Calculated properties

Calculations on monoclinic Li₃BN₂ with derived from HSE06, and from the study of self-trapping (r2SCAN, with the carrier's self-interaction removed), with any spin-orbit correction yield a theoretical band gap, with any spin-orbit shift, less the depth of the self-trapped electron's level of 2.74 eV. Calculations on trigonal Na₂SO₃ (P-3) with derived from HSE06, and from the study of self-trapping (r2SCAN, with the carrier's self-interaction removed), with any spin-orbit correction yield a theoretical band gap, with any spin-orbit shift, less the depth of the self-trapped electron's level of 2.30 eV.